Computed values

## Ca2O6SbY (R3, #146)
r2SCAN meta-GGA results
remark: signs depend on the cell's orientation
second-harmonic coefficient (d33): -1.63 pm/V
second-harmonic coefficient (d22): 1.20 pm/V
second-harmonic coefficient (d31): 0.24 pm/V
second-harmonic coefficient (d11): -0.01 pm/V